Calculated properties

Formula  System  Theory  Remark  Result
rock-salt titanium nitride  vacancy-mediated Ta diffusion on the Ti sublattice  r2SCAN  -  migration barrier for 3D diffusion 4.84 eV; maximum saddle-point energy of jumps in which the solute moves 4.84 eV
ordered zinc-blende Si$_{0.5}$Ge$_{0.5}$  interstitial Ca diffusion, 2+ charge state  r2SCAN  -  activation energy for 3D migration 1.54 eV
zircon-type hafnium silicate  interstitial Cu diffusion, 2+ charge state, unpaired electrons: 1  CCSD(T) embedded in RPA+  this method missed its lab check  migration energy E$_{m}$ parallel to [0 0 1] 0.32 eV
zinc-blende ZnS  interstitial Cr diffusion, 1+ charge state, unpaired electrons: 5  r2SCAN  this method missed its lab check  activation energy for 3D migration 0.54 eV